SevenNet-l3i5 (machine-learned potential) run on tetragonal Ta8Ir (I4/mmm, tetragonal) finished: unit cell volume = 321.1 Å³, number of atoms in the cell = 18